AlCo₂Ge in P6̄m2, #187, double counting: fixed, bands: pbesol, kelvin: 600 by PBEsol+DMFT at 600 K with a fixed double counting, paramagnetic → paramagnetic DMFT band gap 0.0 eV, DMFT mass enhancement 1/Z 1.80, γ_DMFT per f.u. 26.2 mJ/(mol K²), long-lived local magnetic moment (DMFT) 0.30 μB, max. local √⟨m_z²⟩ (DMFT) 1.40 μB
Be₃RuCo₂ in C2/m, #12, double counting: fixed, bands: r2scan, kelvin: 600 by r2SCAN+DMFT at 600 K with a fixed double counting, paramagnetic → paramagnetic DMFT band gap 0.0 eV, DMFT mass enhancement 1/Z 1.50, γ_DMFT per f.u. 22.9 mJ/(mol K²), largest long-lived local moment along one axis in paramagnetic DMFT 0.34 μB, max. local √⟨m_z²⟩ (DMFT) 1.35 μB
W₄Hf₉As in P6₃/mmc, #194 by PBEsol+DMFT at 600 K with a fixed double counting, paramagnetic → paramagnetic DMFT band gap 0.0 eV, DMFT mass enhancement 1/Z 1.02, γ_DMFT per f.u. 20.4 mJ/(mol K²), equal-time local moment from DMFT 1.733 μB, long-lived local magnetic moment (DMFT) 0.09 μB
Fe₂TcB in Cmcm, #63, double counting: fixed, bands: pbesol, kelvin: 600 by PBEsol+DMFT at 600 K with a fixed double counting, paramagnetic → paramagnetic DMFT band gap 0.0 eV, DMFT mass enhancement 1/Z 2.76, γ_DMFT per f.u. 57.7 mJ/(mol K²), largest long-lived local moment along one axis in paramagnetic DMFT 1.08 μB, max. local √⟨m_z²⟩ (DMFT) 2.03 μB
Mo₆La₄O₁₉ in I23, #197, double counting: following, bands: r2scan, kelvin: 600 by r2SCAN+DMFT at 600 K, paramagnetic → paramagnetic DMFT band gap 0.0 eV, largest long-lived local moment along one axis in paramagnetic DMFT 0.34 μB, max. local √⟨m_z²⟩ (DMFT) 1.58 μB
RuFe₃Nb₂ in P6₃/mmc, #194, double counting: fixed, bands: pbesol, kelvin: 600 by PBEsol+DMFT at 600 K with a fixed double counting, paramagnetic → paramagnetic DMFT band gap 0.0 eV, DMFT mass enhancement 1/Z 1.80, γ_DMFT per f.u. 32.8 mJ/(mol K²), largest long-lived local moment along one axis in paramagnetic DMFT 0.79 μB, max. local √⟨m_z²⟩ (DMFT) 2.01 μB
Al₆Cr₈Th₃YC₆ in Cm, #8, double counting: fixed, bands: pbesol, kelvin: 600 by PBEsol+DMFT at 600 K with a fixed double counting, paramagnetic → paramagnetic DMFT band gap 0.0 eV, DMFT mass enhancement 1/Z 1.50, γ_DMFT per f.u. 75.3 mJ/(mol K²), largest long-lived local moment along one axis in paramagnetic DMFT 0.57 μB, max. local √⟨m_z²⟩ (DMFT) 2.04 μB
Co₅BaAs₃ in Cmcm, #63 by r2SCAN+DMFT at 600 K with a fixed double counting, paramagnetic → paramagnetic DMFT band gap 0.0 eV, max. local √⟨m_z²⟩ (DMFT) 1.48 μB, largest long-lived local moment along one axis in paramagnetic DMFT 0.42 μB
B2 CoFe in Pm3̄m, #221, double counting: fixed, bands: r2scan, kelvin: 600 by r2SCAN+DMFT at 600 K with a fixed double counting, paramagnetic → paramagnetic DMFT band gap 0.0 eV, largest long-lived local moment along one axis in paramagnetic DMFT 2.37 μB, max. local √⟨m_z²⟩ (DMFT) 2.65 μB; vs experiment: CoFe (phase not stated): band gap 0 eV (metallic, no gap)
MnMoAs₂ in Pmn2₁, #31 by r2SCAN+DMFT at 600 K with a fixed double counting, paramagnetic → paramagnetic DMFT band gap 0.0 eV, max. local √⟨m_z²⟩ (DMFT) 3.13 μB, largest long-lived local moment along one axis in paramagnetic DMFT 2.76 μB
L10 PtFe, double counting: fixed, bands: r2scan, kelvin: 600 by r2SCAN+DMFT at 600 K with a fixed double counting, paramagnetic → paramagnetic DMFT band gap 0.0 eV, largest long-lived local moment along one axis in paramagnetic DMFT 2.51 μB, max. local √⟨m_z²⟩ (DMFT) 2.77 μB
Pd₄TiSc₂SbTe₃ in P4̄2m, #111, double counting: fixed, bands: pbesol, kelvin: 600 by PBEsol+DMFT at 600 K with a fixed double counting, paramagnetic → paramagnetic DMFT band gap 0.0 eV, DMFT mass enhancement 1/Z 1.70, γ_DMFT per f.u. 25.6 mJ/(mol K²), largest long-lived local moment along one axis in paramagnetic DMFT 0.90 μB, max. local √⟨m_z²⟩ (DMFT) 1.73 μB
Fe₂MnTi₃N in Fd3̄m, #227, double counting: fixed, bands: pbesol, kelvin: 600 by PBEsol+DMFT at 600 K with a fixed double counting, paramagnetic → paramagnetic DMFT band gap 0.0 eV, DMFT mass enhancement 1/Z 1.80, γ_DMFT per f.u. 50.1 mJ/(mol K²), largest long-lived local moment along one axis in paramagnetic DMFT 1.10 μB, max. local √⟨m_z²⟩ (DMFT) 2.29 μB
Al₅NbTi₂ in P4/mbm, #127, double counting: fixed, bands: r2scan, kelvin: 600 by r2SCAN+DMFT at 600 K with a fixed double counting, paramagnetic → paramagnetic DMFT band gap 0.0 eV, DMFT mass enhancement 1/Z 1.14, equal-time local moment from DMFT 1.705 μB
VPdSe₄ in P3̄m1, #164, double counting: fixed, bands: r2scan, kelvin: 600 by r2SCAN+DMFT at 600 K with a fixed double counting, paramagnetic → paramagnetic DMFT band gap 0.0 eV, largest long-lived local moment along one axis in paramagnetic DMFT 1.07 μB, max. local √⟨m_z²⟩ (DMFT) 1.99 μB
Ir₅Ni in Pmmn, #59 by r2SCAN+DMFT at 600 K with a fixed double counting, paramagnetic → paramagnetic DMFT band gap 0.0 eV, DMFT mass enhancement 1/Z 1.10, γ_DMFT per f.u. 15.8 mJ/(mol K²), max. local √⟨m_z²⟩ (DMFT) 1.05 μB, largest long-lived local moment along one axis in paramagnetic DMFT 0.10 μB